compound  space group  functional  result
CrIrGa2  Fm-3m  DFT (r2SCAN)  interband contribution to ε_2 at 3 eV 14; interband contribution to ε_2 at 5 eV 11
CaMg9Ga3  No. 12  DFT (r2SCAN)  interband contribution to ε_2 at 3 eV 7.3; interband contribution to ε_2 at 5 eV 1.9
CaLaCuAl7  No. 99  DFT (r2SCAN)  interband contribution to ε_2 at 0.5 eV 74; interband contribution to ε_2 at 0.75 eV 53; interband contribution to ε_2 at 1 eV 47; interband contribution to ε_2 at 1.25 eV 38; interband contribution to ε_2 at 1.5 eV 30; interband contribution to ε_2 at 2 eV 33
NbMo5  C2/m  DFT (r2SCAN)  interband contribution to ε_2 at 3 eV 22; interband contribution to ε_2 at 5 eV 20
Y2Rh5InB2  No. 127  DFT (r2SCAN)  interband contribution to ε_2 at 0.5 eV 41; interband contribution to ε_2 at 0.75 eV 47; interband contribution to ε_2 at 1 eV 32; interband contribution to ε_2 at 1.25 eV 23; interband contribution to ε_2 at 1.5 eV 20; interband contribution to ε_2 at 2 eV 19
La3Zn2Ga  No. 123  DFT (r2SCAN)  interband contribution to ε_2 at 0.5 eV 30; interband contribution to ε_2 at 0.75 eV 27; interband contribution to ε_2 at 1 eV 36; interband contribution to ε_2 at 1.25 eV 40; interband contribution to ε_2 at 1.5 eV 32; interband contribution to ε_2 at 2 eV 22
Co2IrSi  No. 216  DFT (r2SCAN)  interband contribution to ε_2 at 3 eV 12; interband contribution to ε_2 at 5 eV 9.6
FePt2  No. 71  DFT (r2SCAN)  interband contribution to ε_2 at 3 eV 16; interband contribution to ε_2 at 5 eV 6.3
PdCu2Au2  Cmc21  DFT (r2SCAN)  interband contribution to ε_2 at 0.5 eV 57; interband contribution to ε_2 at 0.75 eV 17; interband contribution to ε_2 at 1 eV 14; interband contribution to ε_2 at 1.25 eV 18; interband contribution to ε_2 at 1.5 eV 19; interband contribution to ε_2 at 2 eV 15
YPt2Si  No. 63  DFT (r2SCAN)  interband contribution to ε_2 at 0.5 eV 16; interband contribution to ε_2 at 0.75 eV 14; interband contribution to ε_2 at 1 eV 14; interband contribution to ε_2 at 1.25 eV 18; interband contribution to ε_2 at 1.5 eV 18; interband contribution to ε_2 at 2 eV 17
BaAl2Si2  No. 62  DFT (r2SCAN)  interband contribution to ε_2 at 0.5 eV 4.8; interband contribution to ε_2 at 0.75 eV 3.1; interband contribution to ε_2 at 1 eV 3.6; interband contribution to ε_2 at 1.25 eV 4.9; interband contribution to ε_2 at 1.5 eV 7.4; interband contribution to ε_2 at 2 eV 19
MnAl3  No. 136  DFT (r2SCAN)  interband contribution to ε_2 at 3 eV 20; interband contribution to ε_2 at 5 eV 13
ZrInSn2  No. 123  DFT (r2SCAN)  interband contribution to ε_2 at 0.5 eV 70; interband contribution to ε_2 at 0.75 eV 47; interband contribution to ε_2 at 1 eV 36; interband contribution to ε_2 at 1.25 eV 37; interband contribution to ε_2 at 1.5 eV 44; interband contribution to ε_2 at 2 eV 28
Zr2Fe3Cu  No. 194  DFT (r2SCAN)  interband contribution to ε_2 at 0.5 eV 80; interband contribution to ε_2 at 0.75 eV 59; interband contribution to ε_2 at 1 eV 61; interband contribution to ε_2 at 1.25 eV 49; interband contribution to ε_2 at 1.5 eV 39; interband contribution to ε_2 at 2 eV 25
Ti6TaIr5  No. 71  DFT (r2SCAN)  interband contribution to ε_2 at 3 eV 18; interband contribution to ε_2 at 5 eV 15
IrPt2Sb6  P-31m  DFT (r2SCAN)  interband contribution to ε_2 at 3 eV 24; interband contribution to ε_2 at 5 eV 8.1